Simulation summary

DFT-LDA run on AgIn2PSe2 (I-4m2), +1% biaxial strain in the (001) plane finished: energy relative to the unstrained structure = 0.909 meV per atom, average in-plane normal stress (+ tensile, − compressive) = 0.552 GPa
GFN1-xTB (tight binding) run on tetragonal B2NP (P-4m2), +2% axial strain in the [001] direction finished: energy relative to the unstrained structure = 4.322 meV per atom, longitudinal stress in uniaxial tension (+) or compression (−) = 7.858 GPa
vdW-DF2 run on tetragonal Sc2ZnSb4 (P-4m2), (001) in-plane biaxial strain of +1.6% (remark: doubtful) finished: energy relative to the unstrained structure = 2.877 meV per atom
rev-vdW-DF2 run on monoclinic TeBr (C2/m), [010]–[100] shear strain: +3.38% finished: energy relative to the unstrained structure = 1.599 meV per atom, stress in shear = 0.452 GPa
GGA-PBEsol run on rhombohedral Zr5Si4 (R-3m), under biaxial strain of +2.25% in the (0001) plane, other dimensions fixed (remark: doubtful) finished: energy relative to the unstrained structure = 14.85 meV per atom
GGA-PBEsol run on anticotunnite Li2O, +1% axial strain in the [010] direction finished: energy relative to the unstrained structure = 0.356 meV per atom, longitudinal stress in uniaxial tension (+) or compression (−) = 1.488 GPa
PET-OMat-S+D3(BJ) (machine-learned potential) run on rhombohedral C3H12AlN (R3m), (11-20) in-plane biaxial strain of +2.4% finished: energy relative to the unstrained structure = 0.456 meV per atom, average in-plane normal stress (+ tensile, − compressive) = 0.299 GPa
r2SCAN+D3(BJ) run on orthorhombic ZnSiN2 (Pna21), (001) in-plane biaxial strain of -1% finished: energy relative to the unstrained structure = 3.170 meV per atom, average in-plane normal stress (+ tensile, − compressive) = -5.071 GPa